crystal	space group	system	functional	remark	highest zone-center phonon [cm⁻¹]
Pd9InSb2	P-3m1	at the lattice parameters of Ni9InSb2	MACE-MPA-0 (machine-learned potential)	without LO-TO splitting	336
CaMg3O4	Cmmm	-	PBEsol	without LO-TO splitting	573